Calculated properties

Within PBEsol, BiMgBaF (P4/nmm) is found to have a cell volume V of 210.1 Å³, a number of formula units Z of 2 and a volume per atom of 26.26 Å³. ReMo2PtTe8 (P2/m) was studied in rev-vdW-DF2, where its cell volume V equals 305.5 Å³ and its number of atoms in the cell equals 12. Within PBE, CaGaGeH (P3m1) is found to have a cell volume V (4 atoms) of 71.66 Å³ and a volume per atom of 17.91 Å³. GaInO3 (Pnma) was studied in MACE-MPA-0 (machine-learned potential), where its cell volume V (20 atoms) equals 218.6 Å³ and its volume per atom equals 10.93 Å³. AlRu3 (Fm-3m) was studied in MACE-MPA-0 (machine-learned potential), where its cell volume V equals 222.8 Å³ and its number of atoms in the cell equals 16. Cd2Pt (Fm-3m) was studied in LDA, where its cell volume V (12 atoms) equals 247.8 Å³ and its volume per atom equals 20.65 Å³. TiAg2Zn (I4/mmm) was studied in r2SCAN-L, where its cell volume V (Z = 2) equals 130.6 Å³. Within GAM, Co5VNb4 (P4/mmm) is found to have a cell volume V (10 atoms) of 136.9 Å³ and a volume per atom of 13.69 Å³.